Computed values

1. BaAlNbO5 (C2/c), niobium antisite on the aluminum site (Nb_Al): r2SCAN with HSE06 band edges (remark: further charges may be stable) PL FWHM (300 K, hole capture, initial charge +1) 0.65 eV
2. InS (indium(II) sulfide) (R3m), hydrogen interstitial (H_i): r2SCAN+rVV10 with HSE06 band edges free-to-bound emission linewidth at room temperature (electron capture in charge state 0) 0.31 eV
3. WO2Cl2 (tungstyl chloride) (Pmc21), hydrogen interstitial (H_i): r2SCAN+rVV10 with HSE06 band edges (remark: further charges may be stable) PL FWHM (300 K, hole capture, initial charge 0) 0.42 eV
4. ZnBe2Se3 (Cc), vanadium-on-zinc substitution: r2SCAN with HSE06 band edges free-to-bound emission linewidth at room temperature (electron capture in charge state +1) 0.35 eV
5. zircon-type scandium orthovanadate, hydrogen interstitial (H_i): HSE06 (remark: further charges may be stable) PL FWHM (300 K, hole capture, initial charge 0) 0.81 eV
6. Ag2BeGeS4 (I-4), antimony-on-germanium substitution (Sb_Ge): r2SCAN with HSE06 band edges PL FWHM (300 K, hole capture, initial charge 0) 0.38 eV
7. LaSb3O9 (Cmcm), magnesium-on-lanthanum substitution (Mg_La): r2SCAN with HSE06 band edges (remark: further charges may be stable) free-to-bound emission linewidth at room temperature (electron capture in charge state 0) 0.71 eV
8. gamma-calcium orthosilicate, vacancy on the calcium sublattice (V_Ca), on the 4a site, fractional coordinates 0, 0, 0: r2SCAN with HSE06 band edges (remark: further charges may be stable) free-to-bound emission linewidth at room temperature (electron capture in charge state -1) 0.72 eV
9. α-germanium, iron interstitial (Fe_i): r2SCAN with HSE06 band edges (remark: further charges may be stable) PL FWHM (300 K, hole capture, initial charge 0) 0.25 eV
10. Y3CuGeSe7 (P63), chromium-on-copper substitution (Cr_Cu): r2SCAN with HSE06 band edges (remark: further charges may be stable) PL FWHM (300 K, hole capture, initial charge +1) 0.40 eV
11. Dy2O3 (dysprosium sesquioxide) (Ia-3), chromium-on-dysprosium substitution (Cr_Dy), on the 8a site, fractional coordinates 0, 0, 0: r2SCAN with HSE06 band edges free-to-bound emission linewidth at room temperature (electron capture in charge state +1) 0.64 eV
12. BiI3 (P-31m), interstitial I: r2SCAN+rVV10 with HSE06 band edges PL FWHM (300 K, hole capture, initial charge -1) 0.41 eV
13. wurtzite gallium mononitride (P63mc), chromium interstitial (Cr_i): r2SCAN with HSE06 band edges (remark: further charges may be stable) PL FWHM (300 K, hole capture, initial charge +2) 0.54 eV
14. α-aluminum(III) oxide (R-3c), ruthenium interstitial (Ru_i): r2SCAN with HSE06 band edges (remark: further charges may be stable) PL FWHM (300 K, hole capture, initial charge +1) 0.90 eV
15. Ca3HfZr2N6 (C2/m), carbon-on-nitrogen substitution (C_N), Wyckoff position 4i (0.17, 0, 0.06): r2SCAN with HSE06 band edges (remark: further charges may be stable) free-to-bound emission linewidth at room temperature (electron capture in charge state 0) 0.40 eV
16. Mg3TeSe2 (Cc), lithium-on-magnesium substitution (Li_Mg), on the 4a site, fractional coordinates 0.03, 0.24, 0.5: r2SCAN+rVV10 with HSE06 band edges (remark: further charges may be stable) free-to-bound emission linewidth at room temperature (electron capture in charge state 0) 0.45 eV
17. Nb2O2(SO4)3 (Pna21), Ta on Nb's site, site 4a at 0.06 0.12 0: r2SCAN with HSE06 band edges free-to-bound emission linewidth at room temperature (electron capture in charge state +1) 0.88 eV
18. ordered ZnTe0.75Se0.25 (P-43m), cobalt-on-zinc substitution (Co_Zn): r2SCAN+rVV10 with HSE06 band edges PL FWHM (300 K, hole capture, initial charge -1) 0.21 eV
19. HfI4 (C2/c), Se on I's site, site 8f at 0.06 0.12 0.62: r2SCAN+rVV10 with HSE06 band edges free-to-bound emission linewidth at room temperature (electron capture in charge state 0) 0.46 eV
20. Cu2WO4 (P-1), vacancy on the oxygen sublattice (V_O), Wyckoff position 2i (0.49, 0.45, 0.66): r2SCAN with HSE06 band edges (remark: further charges may be stable) free-to-bound emission linewidth at room temperature (electron capture in charge state +1) 0.40 eV
21. pyrophyllite dehydroxylate (Al2Si4O11), nitrogen-on-oxygen substitution (N_O), Wyckoff position 2i (0.4, 0.18, 0.63): r2SCAN+rVV10 with HSE06 band edges free-to-bound emission linewidth at room temperature (electron capture in charge state 0) 0.90 eV
22. BaY2O4 (barium yttrium oxide) (Pnma), barium antisite on the yttrium site (Ba_Y), on the 4c site with fractional coordinates (0.07, 0.25, 0.39): r2SCAN with HSE06 band edges free-to-bound emission linewidth at room temperature (electron capture in charge state 0) 0.55 eV
23. LiCuO (I4/mmm), chlorine-on-oxygen substitution (Cl_O): r2SCAN with HSE06 band edges PL FWHM (300 K, hole capture, initial charge 0) 0.28 eV
24. In3AsSe6 (P-1), germanium-on-arsenic substitution (Ge_As): r2SCAN+rVV10 with HSE06 band edges (remark: further charges may be stable) free-to-bound emission linewidth at room temperature (electron capture in charge state 0) 0.33 eV
25. BiB2O4F (P32), sulfur-on-fluorine substitution (S_F): r2SCAN with HSE06 band edges free-to-bound emission linewidth at room temperature (electron capture in charge state 0) 0.63 eV
26. La3ONS2 (C2/m), vacancy on the sulfur sublattice (V_S), Wyckoff position 4i (0.37, 0, 0.52): r2SCAN with HSE06 band edges (remark: further charges may be stable) PL FWHM (300 K, hole capture, initial charge +1) 0.41 eV
27. GaAlF6 (R-3), Mg on Al's site: r2SCAN with HSE06 band edges (remark: further charges may be stable) free-to-bound emission linewidth at room temperature (electron capture in charge state 0) 0.89 eV
28. CaHfTi2O7 (P-1), aluminum-on-titanium substitution (Al_Ti), Wyckoff position 2i (0.37, 0.13, 0.75): r2SCAN with HSE06 band edges free-to-bound emission linewidth at room temperature (electron capture in charge state 0) 0.68 eV
29. MgSeO4 (magnesium selenate) (Pnma), vacancy on the magnesium sublattice (V_Mg): r2SCAN with HSE06 band edges free-to-bound emission linewidth at room temperature (electron capture in charge state -1) 0.82 eV
30. 2H-tungsten(IV) selenide, tin-on-selenium substitution (Sn_Se): HSE06 free-to-bound emission linewidth at room temperature (electron capture in charge state 0) 0.20 eV
31. antifluorite dipotassium telluride, vacancy on the tellurium sublattice (V_Te): r2SCAN+rVV10 with HSE06 band edges (remark: further charges may be stable) free-to-bound emission linewidth at room temperature (electron capture in charge state +2) 0.42 eV
32. CuAlTeS (Cc), Ho on Cu's site: r2SCAN with HSE06 band edges free-to-bound emission linewidth at room temperature (electron capture in charge state +2) 0.40 eV